Crystal  Symmetry  Case  Functional  Remark  Result
YAuOSe  P4/nmm, No. 129  -  r²SCAN  -  zz component of the Y electric-field-gradient tensor in its principal axis system 8.35 ×10²¹ V/m²; Y quadrupolar asymmetry parameter ηQ 0.00; zz component of the O electric-field-gradient tensor in its principal axis system 0.68 ×10²¹ V/m²; O quadrupolar asymmetry parameter ηQ 0.00; O quadrupolar coupling constant CQ (absolute value) 0.423 MHz; highest O NQR frequency 0.127 MHz
C18H8BrCl2F3N4  P-1, No. 2  -  r2SCAN+rVV10  -  volume per atom 12.0 A^3/atom
thallium tetrathiophosphate (Tl3PS4)  Pnma, No. 62  (011) surface plane, terminated by S over Tl  r2SCAN+rVV10  -  mean in-plane tensile surface stress 0.1 N/m
NbCo6Al5  Cmmm, No. 65  -  r²SCAN  -  bulk elastic modulus 179 GPa
triuranium silicide (U3Si)  I4/mcm, No. 140  -  GGA-PBEsol  -  electronic DOS in a window of about ±0.2 eV centered on the Fermi energy 2.112 states/eV per atom
Eu2O2(CO3)  Cmcm  -  r²SCAN  -  energy above the convex hull 0.0 meV/atom; E_coh per atom 5.91 eV/atom; density 6.38 g/cm3
Rb2NbI4Br2  C2/m  -  r2SCAN+rVV10  -  effective hole mass parallel to b 6.5 m_0; out-of-plane hole effective mass (⊥ ab) 7.0 m_0
C22H20CdN6O10  P-1, No. 2  -  r2SCAN+rVV10  -  hole effective mass along a 0.78 m_0
PaPt2Al  P63/mmc, No. 194  -  r²SCAN  -  mean Bader atomic volume of protactinium 19.4 Å3; mean Bader atomic volume of platinum 24.4 Å3; mean Bader atomic volume of aluminum 7.4 Å3
ZrSiO4  I41/amd  Al on Si's site next to Y on Zr's site  HSE06  the host may rearrange around Al_Si–Y_Zr(+1); shallow levels aren't counted  q_max (most positive stable charge) 1 e
ordered In2P0.5Sb0.5Bi  P-4m2, No. 115  -  r²SCAN  -  lowest optical phonon frequency at Γ (imaginary shown as negative) 27.80 cm^-1
Sc2TeS  P63/mmc  spin-orbit: if heavy  Ziman's formula (on r2SCAN's electron-phonon coupling, with PBEsol's spin-orbit correction)  -  r2SCAN phonon-limited temperature coefficient of resistivity α at 300 K with any correction for spin-orbit coupling 0.379 % per K
BaMg2Ge2  I4/mmm, No. 139  -  HSE06 + SOC  -  Seebeck coefficient Sa of the undoped material at 300 K 6 μV/K; Seebeck coefficient Sa of the undoped material at 600 K 12 μV/K; Seebeck coefficient Sa of the undoped material at 900 K 15 μV/K; Sc (undoped, 300 K) -14 μV/K; Sc (undoped, 600 K) -37 μV/K; Sc (undoped, 900 K) -73 μV/K
C10H24N2O4  C2/m, No. 12  -  r2SCAN+rVV10  -  electron effective mass mn* (density of states) 5.2 m_0; conduction-band effective DOS at 300 K 3e+20 per cm³; CB1–CB2 separation 0.81 eV; hole effective mass mh* 5.9 m_0; hole DOS effective mass 14 m_0; effective density of states in the valence band at 300 K 1.3e+21 per cm³
PbMgF6  R-3, No. 148  -  r²SCAN  -  number of electrons in occupied 6s states per Pb atom 0.8; occupied Pb 6s band center relative to the valence band maximum -5.72 eV; number of electrons in occupied 6p states per Pb atom 0.6; occupied Pb 6p band center relative to the valence band maximum -2.47 eV; number of electrons in occupied 2p states per F atom 5.6; occupied F 2p band center relative to the valence band maximum -1.01 eV
CaLa5Zn4  P4/mmm, No. 123  -  r²SCAN  -  maximum ρλ over the transport axes 155 ×10⁻¹⁶ Ω m²; spin polarization of the current 0.0 %